DFT-r2SCAN predicts that Sr2CuO2Cl (#166) has a u_rms,∥c(Cl, 298 K) of 0.109 Å and a Cl RMS displacement ⊥ c at 298 K of 0.126 Å. DD-RSH-CAM gives Ta on W's site in Li2W2O7 (P-1) (site 2i at 0.19 0.95 0.84) a (2+/+) charge transition level above the VBM of 2.03 eV, a (2+/+) charge transition level below the CBM of 4.85 eV, a (+/0) charge transition level above the VBM of 2.66 eV, a (+/0) charge transition level below the CBM of 4.22 eV, a (0/−) charge transition level above the VBM of 2.80 eV and a (0/−) charge transition level below the CBM of 4.08 eV. DFT-HSE06 predicts that ScIr2NiB (#123) (remark: without LO-TO splitting) has a highest-frequency Γ mode without LO–TO splitting of 646 cm^-1. r2SCAN with HSE06 band edges gives the point defect P_{i} in Ga7AlP8 (#216) a luminescence band width at room temperature for capture of a hole by the defect with charge -1 of 0.27 eV.